DFT results

Ba2SnPbO6 in #123 / hybrid DFT (HSE06) / ΔHf: -1.95 eV per atom
Ni(111) (Fm-3m) with a La2O3(0001) (P-3m1) overlayer / r2SCAN+rVV10 (remark: this method missed its lab check) / clamped-ion relative permittivity of the film in the thickness direction: 4.42
γ-P3N5 in Imm2, at 600 K / DFT (r2SCAN) / a-axis lattice thermal conductivity of a single 100 nm grain: 51 W/(m·K) / κL ∥ b (within one 100 nm grain): 9.8 W/(m·K) / κL along c in a single 100 nm grain: 8.0 W/(m·K)
InGaS2 in #140 / r2SCAN + spin-orbit coupling (remark: The undoped crystal's own electrons and holes change the coefficient by 10 μV/K or more up to 10²⁰ per cm³ at 300 K, up to 10²⁰ at 600 K and up to 10²⁰ at 900 K, and the second set's often at heavier doping and lower temperature too. Those values, of which some even have their sign reversed, hang on the overlap, and on giving electrons and holes the same relaxation time. r2SCAN can close a real gap. HSE06 gives these bands no gap) / intrinsic thermopower at 300 K with a scattering rate proportional to the density of states: -95 μV K⁻¹ / intrinsic thermopower at 600 K with a scattering rate proportional to the density of states: -87 μV K⁻¹ / intrinsic thermopower at 900 K with a scattering rate proportional to the density of states: -78 μV K⁻¹